With r2SCAN, we obtain for Y2Pt2O7 in Fd-3m a unit cell volume of 1057 Å³, a number of atoms in the cell of 88 and a volume per atom of 12.01 Å³. Calculations on orthorhombic Zr₂NbRu₃ in Cmmm, orthorhombic with r2SCAN yield a volume of the conventional unit cell of 201.0 Å³ and a number of atoms in the cell of 12. Calculations on triclinic GaB₄As₃PSb in P1, triclinic with PBEsol yield a unit-cell volume (Z = 1) of 154.3 Å³. With r2SCAN, we obtain for cubic K₃Bi in Fm3̄m, cubic a volume of the conventional unit cell (Z = 4) of 639.0 Å³. With r2SCAN, we obtain for tetragonal LaOsGe₃ in I4mm, tetragonal a conventional cell volume (Z = 2) of 201.7 Å³ and a volume per atom of 20.17 Å³. With MACE-MPA-0 (machine-learned potential), we obtain for CrS2 in Pa-3 a unit cell volume (12 atoms) of 190.2 Å³. With PBEsol, we obtain for trigonal SrMn₂As₂ in P3̄m1, trigonal (remark: not the ground state) a unit cell volume (5 atoms) of 98.53 Å³. Calculations on monoclinic SnTiMoTe₆ in Cm, monoclinic with LDA yield a cell volume of 475.7 Å³, a number of formula units Z of 2 and a volume per atom of 26.43 Å³. With PET-OMat-S (machine-learned potential), we obtain for CaMg5Cu2 in Immm a cell volume V (16 atoms) of 347.7 Å³. Calculations on orthorhombic Ru₂AuAl₃ in Cmmm, orthorhombic with r2SCAN yield a volume of the conventional unit cell of 166.6 Å³ and a number of atoms in the cell of 12. Calculations on monoclinic BaIn₄Sb₂ in C2/m, monoclinic with N12 (remark: doubtful: it relaxed to a cell whose proportions differ from the given one's by over 8%) yield a unit cell volume (Z = 2) of 415.5 Å³. With rVV10, we obtain for rhombohedral Cu₂PbCl₆ in R3, rhombohedral a unit cell volume (hexagonal axes, Z = 3) of 679.0 Å³. With r2SCAN, we obtain for tetragonal Sn₂GeSiN₄ in I4̄, tetragonal a unit cell volume of 221.2 Å³ and a number of formula units Z of 2. Calculations on monoclinic FeCo₂Pd₂ in C2/m, monoclinic with PET-OMat-S (machine-learned potential) yield a cell volume V (10 atoms) of 130.5 Å³. Calculations on tetragonal GeSi₂ in I4₁/amd, tetragonal with r2SCAN+rVV10 yield a volume of the conventional unit cell of 249.4 Å³ and a number of formula units Z of 4. With r2SCAN, we obtain for triclinic Li₈Sr₈Mg₂Ga₈Al₁₃SiN₃₁ in P1, triclinic a volume of the conventional unit cell of 849.9 Å³ and a number of atoms in the cell of 71. Calculations on monoclinic Cd₃ZnCrO₆ in Cc, monoclinic with PBE+U yield a unit-cell volume of 571.6 Å³ and a number of atoms in the cell of 44. Calculations on trigonal Al₆As₂PSb₃ in P31m, trigonal with PET-MAD-S 1.6 (machine-learned potential) yield a unit cell volume of 308.7 Å³ and a number of atoms in the cell of 12. With GFN1-xTB (tight binding), we obtain for orthorhombic GaAlPAs in Pmm2, orthorhombic a unit cell volume of 266.8 Å³, a number of atoms in the cell of 12 and a volume per atom of 22.23 Å³. With r2SCAN, we obtain for orthorhombic ThO(CN₂) in Cmcm, orthorhombic a unit-cell volume (20 atoms) of 261.4 Å³ and a volume per atom of 13.07 Å³. With PBEsol, we obtain for AuSnBi in C2 a volume of the unit cell (12 atoms) of 316.2 Å³. Calculations on Ca4TaNbN6 in C2 with PET-OMat-S (machine-learned potential) yield a cell volume of 375.1 Å³ and a number of atoms in the cell of 24. Calculations on orthorhombic LiSrN₂ in Pnma, orthorhombic with r2SCAN yield a conventional cell volume of 221.8 Å³ and a number of formula units Z of 4. Calculations on rhombohedral Ba₃V₂O₈ in R3̄m, rhombohedral with HSE06 yield a cell volume (hexagonal axes, 39 atoms) of 620.6 Å³. With r2SCAN, we obtain for Li17MnN6 in Immm a unit cell volume (Z = 2) of 529.4 Å³ and a volume per atom of 11.03 Å³. With PBEsol, we obtain for orthorhombic Y₂Fe₃CoB₄ in C222, orthorhombic a unit cell volume (Z = 2) of 235.2 Å³. Calculations on monoclinic InGaAs₂ in Cm, monoclinic with MACE-MPA-0 (machine-learned potential) yield a cell volume V of 429.1 Å³, a number of atoms in the cell of 16 and a volume per atom of 26.82 Å³. Calculations on hexagonal Ba₄Ni₉In₁₃ in P6̄m2, hexagonal with PBE yield a cell volume of 575.4 Å³, a number of atoms in the cell of 26 and a volume per atom of 22.13 Å³. With PET-MAD-S 1.6 (machine-learned potential), we obtain for tetragonal ZnWO₄ in I4₁/a, tetragonal a volume of the conventional unit cell (Z = 4) of 269.8 Å³. Calculations on AgCuAl3 in I4mm with SevenNet-0 (machine-learned potential) yield a unit cell volume (Z = 2) of 153.8 Å³. With r2SCAN+rVV10, we obtain for cubic MgPdBi in F4̄3m, cubic a unit-cell volume (Z = 4) of 266.4 Å³. Calculations on Ba3Zn2Pb2Si2 in Cm with MACE-MPA-0 (machine-learned potential) yield a volume of the conventional unit cell of 560.6 Å³ and a number of atoms in the cell of 18.